DFT results

We ran r2SCAN on AgTiTe2 (P3m1) and found that its unit-cell volume (Z = 1) is 108.4 Å³.
We ran WC on BAlAsSb (Pm) and found that its conventional cell volume (Z = 2) is 168.2 Å³ and its volume per atom is 21.03 Å³.
When hexagonal La-Pt compound LaPt5 (P6/mmm) is calculated with PBEsol, the volume of the unit cell is 109.5 Å³, the number of atoms in the cell is 6 and the volume per atom is 18.25 Å³.
When Zr2AuIn3 (R-3m) is calculated with r2SCAN, the volume of the conventional unit cell (hexagonal axes) is 381.5 Å³, the number of formula units Z is 3 and the volume per atom is 21.20 Å³.
When triclinic NaSc3(H2PO3)6(HPO3)2 (P-1) is calculated with r2SCAN, the unit cell volume is 575.0 Å³, the number of atoms in the cell is 50 and the volume per atom is 11.50 Å³.
We ran MACE-MPA-0 (machine-learned potential) on tetragonal Ti-Ru-Fe compound Ti3Ru2Fe (P4/mmm) and found that its volume of the unit cell (Z = 1) is 84.50 Å³.
When Cu3Au-type PtNi3 is calculated with PBEsol, the cell volume V (4 atoms) is 46.66 Å³.
When rhombohedral lutetium indium oxide (LuInO3) (R-3) is calculated with r2SCAN+rVV10, the volume of the unit cell (hexagonal axes, Z = 6) is 392.1 Å³.
When rhombohedral zinc mercury telluride (ZnHgTe2) (R3m) is calculated with Stillinger-Weber (force field), the volume of the unit cell (hexagonal axes) is 370.6 Å³, the number of formula units Z is 3 and the volume per atom is 30.88 Å³.
When SrAuSn2Si (I4mm) is calculated with PBEsol, the cell volume V (Z = 2) is 240.2 Å³.
We ran SevenNet-0 (machine-learned potential) on trigonal Cu2MgSiO4 (P-3m1) and found that its unit cell volume is 87.13 Å³ and its number of formula units Z is 1.
When monoclinic barium palladium aluminum germanide (Ba2Pd6AlGe) (C2/m) is calculated with r2SCAN, the unit cell volume (20 atoms) is 437.8 Å³ and the volume per atom is 21.89 Å³.